Calculated properties

We ran PET-OMat-S (machine-learned potential) on Mn$_{3}$Nb$_{2}$Ti (P4/mmm, no. 123) (under uniaxial strain of +2.4% in the [001] direction) and found that its E$_{strained}$ − E$_{unstrained}$ is 7.270 meV per atom and its uniaxial tensile stress (negative in compression) is 6.848 GPa.